Calculated properties

rhombohedral Cd2 Se3 Te2 Zn3 (space group R3m, No. 160), (11-20) in-plane biaxial strain of +1% / Stillinger-Weber (force field) / lowest optical phonon at the zone centre (negative if imaginary) 34.50 cm⁻¹
LuHCl2 (space group P63/mmc) / r²SCAN+rVV10 shifted to the HSE06 gap / refractive index at 589 nm (across c) 2.06 / refractive index at 589 nm (along c) 1.95